Ti2ZnO (space group Cmcm)
functional: r2SCAN meta-GGA
density: 5.88 g/cm³
energy relative to competing phases: 97 meV/atom
atomization energy per atom: 4.89 eV per atom
DOS at EF: 0.50 per eV per atom

Sc6Sn2O (space group P-3m1)
functional: r2SCAN meta-GGA
density: 4.84 g/cm³
energy relative to competing phases: 6 meV/atom
atomization energy per atom: 4.87 eV per atom
DOS at EF: 0.56 per eV per atom

MnPtGe (space group P-62m)
functional: r2SCAN meta-GGA
density: 11.43 g/cm³
energy relative to competing phases: 43 meV/atom
atomization energy per atom: 4.73 eV per atom
DOS at EF: 0.38 per eV per atom

Li9Mn10O20 (space group P-1)
functional: r2SCAN+U
density: 4.19 g/cm³
energy relative to competing phases: 33 meV/atom

Mn2FeAs (space group F-43m)
functional: r2SCAN meta-GGA
density: 7.75 g/cm³

CaZr2Pt3 (space group P4/mmm)
functional: r2SCAN meta-GGA
density: 11.14 g/cm³
average nearest-neighbor distance ⟨dNN⟩: 2.867 Å
unit-cell edge length a: 3.407 Å
cell parameter along the c axis: 10.37 Å
⟨d⟩ from the Zr site to its 8 NNs: 2.845 Å

InB2N3 (space group P3m1)
functional: r2SCAN meta-GGA
density: 5.638 g/cm³
average nearest-neighbor distance ⟨dNN⟩: 1.620 Å
unit-cell edge length a: 2.867 Å
cell parameter along the c axis: 14.77 Å
⟨d⟩ from the B site to its 4 NNs: 1.680 Å

Zr3Ti3Ga2 (space group P-6m2)
functional: r2SCAN meta-GGA
density: 6.240 g/cm³
average nearest-neighbor distance ⟨dNN⟩: 2.890 Å
unit-cell edge length a: 5.949 Å
cell parameter along the c axis: 4.833 Å
⟨d⟩ from the Ga site to its 12 NNs: 2.954 Å

Bi2GaS4I (space group C2/m)
functional: DFT (PBEsol)
density: 5.947 g/cm³
average nearest-neighbor distance ⟨dNN⟩: 2.615 Å
unit-cell edge length a: 12.04 Å
length of lattice vector b: 3.875 Å
cell parameter along the c axis: 10.02 Å
lattice parameter β (conventional cell): 117.5 °

Mg3TeO6 (space group C2/c)
functional: r2SCAN meta-GGA
density: 4.44 g/cm³
atomization energy per atom: 4.75 eV per atom
measured: Mg3TeO6 (R-3): density = 4.45 g/cm³ (single crystal, X-ray density, X-ray diffraction)

ZnAl2GeN4 (space group Pmn21)
functional: r2SCAN meta-GGA
density: 4.72 g/cm³
energy relative to competing phases: -3 meV/atom

Zr2O4(CO2) (space group P-1)
functional: r2SCAN+rVV10
density: 4.41 g/cm³
energy relative to competing phases: 45 meV/atom
atomization energy per atom: 7.04 eV per atom

glassy Se-Ge-As-Sb (28 at.% Ge, 26 at.% As and 15 at.% Sb, balance Se)
functional: r2SCAN+rVV10
remark: a learned potential made the glass
density: 5.027 g/cm³
E: 31.357 GPa
mean coordination number ⟨r⟩: 3.023
mean bond length: 2.527 Å
ΔE_form: -0.030 eV per atom

NdAgZn2 (space group Pnma)
functional: r2SCAN meta-GGA
density: 7.97 g/cm³
energy relative to competing phases: 2 meV/atom
DOS at EF: 0.63 per eV per atom

amorphous Al74P16Si10 oxide
functional: r2SCAN+rVV10
remark: a learned potential made the glass
density: 2.917 g/cm³
E: 120.516 GPa
avg. CN of cations: 4.379
mean bond length: 1.748 Å
ΔE_form: -3.039 eV per atom

BiInS2 (space group P21/m)
functional: r2SCAN meta-GGA
density: 5.97 g/cm³
energy relative to competing phases: 19 meV/atom
atomization energy per atom: 3.20 eV per atom

glassy Te-Sb-Ge (36 at.% Sb and 24 at.% Ge, balance Te)
functional: r2SCAN+rVV10
remark: a learned potential made the glass
density: 5.768 g/cm³
E: 26.528 GPa
mean coordination number ⟨r⟩: 2.920
mean bond length: 2.785 Å
ΔE_form: 0.071 eV per atom

glassy SiAlTiON (25.7 at.% Si, 8 at.% Al, 2.5 at.% Ti, 54.9 at.% O and 8.9 at.% N)
functional: a learned potential
density: 2.492 g/cm³
atomic density: 72.836 atoms/nm³
cation coordination number (average): 4.081

BaAg5 (space group F-43m)
functional: r2SCAN meta-GGA
density: 8.531 g/cm³
average nearest-neighbor distance ⟨dNN⟩: 3.000 Å
unit-cell edge length a: 8.076 Å
⟨d⟩ from the Ba site to its 16 NNs: 3.388 Å

HgSiAsH (space group P3m1)
functional: r2SCAN+rVV10
density: 5.624 g/cm³
average nearest-neighbor distance ⟨dNN⟩: 2.096 Å
unit-cell edge length a: 3.634 Å
⟨d⟩ from the As site to its 3 NNs: 2.354 Å

glassy Se-Sb (6 at.% Sb, balance Se)
functional: r2SCAN+rVV10
remark: a learned potential made the glass
density: 4.38 g/cm³

ZrWMoO8 (space group P3m1)
functional: r2SCAN+rVV10
density: 4.96 g/cm³

Tl2PbMo2O8 (space group R-3m)
functional: r2SCAN meta-GGA
remark: elastically unstable
density: 6.81 g/cm³

glassy ITZO (Zn:Sn:In = 60:23:17)
functional: r2SCAN+rVV10
remark: a learned potential made the glass
density: 6.170 g/cm³
E: 104.087 GPa
avg. CN of cations: 4.831
mean bond length: 2.040 Å
ΔE_form: -1.658 eV per atom